We ran G₀W₀@r²SCAN (with r²SCAN's spin-orbit coupling added) on ZrSnSe₃ (Pnma) and found that its theoretical lowest direct G₀W₀ quasiparticle gap including SOC is 1.56 eV and its lowest direct bandgap relative to the fundamental bandgap (one-shot GW with spin-orbit interaction) is 0.00 eV.
When RbHfSe₂F (P2₁/m) is calculated with r²SCAN+rVV10, the hole eff. mass (b direction) is 0.16 m_e and the hole eff. mass (c direction) is 4.4 m_e.
When Hf₆Zr₂Fe (P6̄2m) is calculated with r²SCAN with spin–orbit coupling, the Fe orbital moment for magnetization along [120] is 0.038 μ_B and the local orbital moment on Fe for spin quantisation along the c axis is 0.028 μ_B.
We ran r²SCAN+rVV10 on Cs₂NbBr₄F₂ (C2/m) and found that its heat of formation is -2.19 eV atom⁻¹.
When CaPd4Al8 (I4/mmm) is calculated with DFT (r2SCAN), the elastic tensor component C11 is 251 GPa, the elastic tensor component C12 is 64.7 GPa, the elastic tensor component C13 is 60.3 GPa, the elastic tensor component C33 is 243 GPa, the elastic tensor component C44 is 62.8 GPa and the elastic tensor component C66 is 66.6 GPa.
When HfAu₈ (I4/mmm) is calculated with DFT (r2SCAN), the elastic shear modulus is 22.0 GPa, the Young's modulus is 62.9 GPa, the Poisson's ratio ν is 0.43, the density is 18.1 g/cm^3, the inverse volume compressibility is 149 GPa and the A^U is 0.54.
We ran DFT (r2SCAN) on Sr₂MgZn₇ (P4̄m2) and found that its R at λ = 450 nm is 54 %, its R at λ = 550 nm is 73 %, its R at λ = 633 nm is 76 % and its R at λ = 650 nm is 77 %.
When the (2 1 1) face of Bi₄Si₃O₁₂ (I4̄3d) is calculated with DFT (r2SCAN), the specific surface energy is 0.97 J/m².
When the (1 1 0) face of rock-salt BaO (terminated by BaO over BaO, from the bulk band edges) is calculated with hybrid DFT (HSE06), the surface ionization potential is 3.80 eV. When BaO (Fm-3m) is measured, the surface ionisation energy is 5 eV (photoemission threshold).
We ran DFT (r2SCAN) on PtAg₄Au₃ (C2/m) and found that its bulk elastic modulus is 139 GPa.
When SrPt(PO₄)₂ (C2/c) is calculated with r²SCAN shifted to the HSE06 gap, the 589 nm refractive index for polarization 24° off the c-axis is 1.85, the nb(589 nm) is 1.92 and the RI at 589 nm (vibration direction 49° from a) is 1.94.
When BaCoIn₃ (Pm3̄m) (lattice fixed to that of BaRuIn₃) is calculated with DFT (r2SCAN), the density of states within about 0.2 eV of the Fermi energy is 0.601 states/eV per atom, the maximum local spin moment is 1.452 μ_B, the orientationally averaged unscreened plasma frequency is 4.029 eV and the directionally averaged resistivity–mean free path product is 20.13 10⁻¹⁶ Ω m².
We ran DFT (r2SCAN) on Ca₈Al (I4/mmm) and found that its free-carrier plasma energy without interband screening is 2.95 eV, its minimum principal-axis bare plasma energy ħω_p,min is 2.86 eV, its lowest volume plasmon energy Ep is 9.21 eV, its plasmonic FOM (−Re ε/Im ε) at 633 nm is 1.5, its solar absorptance of an opaque sample is 31 % and its luminous transmittance T_lum for a 10 nm thin film is 55 %.
We ran DFT (r2SCAN) on MnRuP (Pnma) and found that its elastic shear modulus is 93 GPa and its Young's modulus is 238 GPa.
We ran DFT (r2SCAN) on HfCr₅P₃ (P2₁/m) and found that its average net Bader charge per Hf atom is 1.69 e, its average net Bader charge per Cr atom is 0.64 e and its average net Bader charge per P atom is -1.62 e.
When Zn6S5Se (P31m) is calculated with hybrid DFT (HSE06), the theoretical minimum direct band gap is 3.257 eV.
We ran DFT (r2SCAN) on CaMgAuIn (C2/m) and found that its imaginary dielectric function ε2 (interband only) at 0.5 eV is 62, its imaginary dielectric function ε2 (interband only) at 0.75 eV is 43, its imaginary dielectric function ε2 (interband only) at 1 eV is 37, its imaginary dielectric function ε2 (interband only) at 1.25 eV is 25, its imaginary dielectric function ε2 (interband only) at 1.5 eV is 22 and its imaginary dielectric function ε2 (interband only) at 2 eV is 20.
We ran hybrid DFT (HSE06) on CeFeI₆ (P3̄1m) and found that its theoretical band gap Eg is 1.55 eV.
When KInI₃ (R3) is calculated with DFT (PBEsol), the bulk elastic modulus is 14 GPa.
We ran DFT (r2SCAN) on La2CrTaN5 (P21) and found that its average atomic basin volume of lanthanum from Bader analysis is 18.0 Å³, its average atomic basin volume of chromium from Bader analysis is 8.4 Å³, its average atomic basin volume of tantalum from Bader analysis is 10.5 Å³ and its average atomic basin volume of nitrogen from Bader analysis is 13.8 Å³.
We ran DFT (PBEsol) on TiRuNi₃Al₃ (Amm2) (uniaxial strain ∥ [100]: +0.8%) and found that its density of states within about 0.2 eV of the Fermi energy is 0.616 states/eV per atom, its total energy per atom referenced to zero strain is 0.475 meV atom⁻¹ and its uniaxial stress (tension positive) is 1.929 GPa.
When a Sn self-interstitial in HfSnO₄ (Cmmm) is calculated with r²SCAN with HSE06 band edges (remark: further charges may be stable), the full width at half maximum of the emission band at 300 K for hole capture at charge +2 is 0.63 eV.
When LaY₃Co (C2/m) is calculated with DFT (r2SCAN), the saturation magnetization is 0.057 T and the spin polarization at the Fermi level is 3 %.
We ran DFT (r2SCAN) on YCuSb2 (P4/nmm) and found that its Drude plasma energy is 5.1 eV, its ⟨v_F²⟩^(1/2) is 0.85 ×10⁶ m/s, its density of states at the Fermi level for both spins is 0.32 per eV per atom, its electron-phonon coupling parameter λep is 0.43, its electron-phonon coupling parameter for transport is 0.49 and its phonon energy at which the cumulative transport electron-phonon coupling reaches half its total is 14 meV.
We ran hybrid DFT (HSE06) on Cs₂YCu₃F₁₂ (C2/m) and found that its theoretical bandgap Eg for a single spin orientation is 4.87 eV.
We ran DFT (r2SCAN) on LaZnC (C2/m) and found that its density is 5.86 g/cm^3, its energy above the convex hull of competing phases is 24 meV atom⁻¹ and its electronic DOS g(EF) is 0.84 per eV per atom.
We ran r²SCAN with HSE06 band edges on O on the S site in Sc₂S₃ (C2/m) (4i, frac. coords. 0.26 0 0.76, growth conditions minimizing the defect's E_form) and found that its defect formation enthalpy with the Fermi energy at midgap is 0.79 eV.
When CsCo2P6O18 (C2/m) is calculated with r²SCAN+U, the average net Bader charge per Cs atom is 0.94 e, the average net Bader charge per Co atom is 1.73 e, the average net Bader charge per P atom is 3.89 e and the average net Bader charge per O atom is -1.54 e.
When Ta₂NiRh (P2/m) (superlattice, 4/4 stacking) is calculated with DFT (PBEsol), the heat of formation is -0.30 eV atom⁻¹.
When CrP₄ (C2/c) is calculated with r²SCAN+D3, the local spin moment on Cr is 1.36 μ_B.
We ran DFT (r2SCAN) on WSi2 on Si(111), with segregated O and found that its interfacial energy is 0.79 J/m².
When ReFeP (Pnma) is calculated with DFT (r2SCAN), the Vzz(P) is 3.70 ×10²¹ V/m² and the EFG asymmetry parameter η at the P site is 0.15.